Calculated properties

Formula & Space group & Functional & Mean interband ε2 from 800 to 2500 nm \\
\hline
CaRhSb & Pnma, no. 62 & DFT (r2SCAN) & 27 \\
Pd2AgGa2 & P4/mbm, no. 127 & DFT (r2SCAN) & 19 \\
Ag9GaAl2 & P4/mmm, no. 123 & DFT (r2SCAN) & 20 \\
SrZn4Si2 & Cmmm, no. 65 & DFT (r2SCAN) & 19 \\
Ta3AuC2 & P63/mmc, no. 194 & DFT (r2SCAN) & 50 \\
BaIrSn & C2/m & DFT (r2SCAN) & 23 \\